compound; symmetry; theory; result
Co4(C2O4)(PO4)2·2H2O; P21/c; r2SCAN+U+rVV10; "hole effective mass at 5 degrees from the crystallographic a direction 8.2 m_e; hole mass along the b-axis 9.0 m_e; mh at 5° to the (001) plane normal 27 m_e"
Ba8AuAs5; I-4; r2SCAN+rVV10; "E_above_hull 0.0 meV atom⁻¹; cohesive energy (E_coh) 3.95 eV per atom; crystal density 5.67 g/cc; DFT+SOC formation energy -1.310 eV per atom"